First-principles data

r2SCAN disordered spins run on CaGd3Y4N8 [I4/mmm], transition: Curie finished: mean-field Curie temperature from disordered spins = 258 K